r2SCAN with the coupling to phonons predicts that RhGa8 in I4/mcm (spin-orbit: if heavy) has a Sommerfeld coefficient γ in r2SCAN, with any correction for spin-orbit coupling of 12.86 mJ/(mol K²).
r2SCAN with the coupling to phonons predicts that Y2CuS in Cmcm has a Sommerfeld coefficient γ in r2SCAN, with any correction for spin-orbit coupling of 6.31 mJ/(mol K²).
r2SCAN with the coupling to phonons gives ScGeSi in Cmcm a Sommerfeld coefficient γ in r2SCAN, with any correction for spin-orbit coupling of 3.47 mJ/(mol K²).
r2SCAN with the coupling to phonons gives Zr2TiN in Immm a Sommerfeld coefficient γ in r2SCAN, with any correction for spin-orbit coupling of 7.53 mJ/(mol K²).